Computed values

Ta$_{2}$Sc$_{3}$C$_{4}$ in C2/m, #12
functional: r²SCAN
G-modulus: 123 GPa
elastic modulus: 295 GPa
Poisson's coefficient ν: 0.20
crystallographic density D$_{x}$: 7.47 g/cm³
hydrostatic bulk modulus: 160 GPa
universal anisotropy: 0.27

CuPd$_{3}$As$_{8}$ in R$\bar{3}$, #148
functional: r²SCAN+rVV10
G-modulus: 55 GPa
elastic modulus: 144 GPa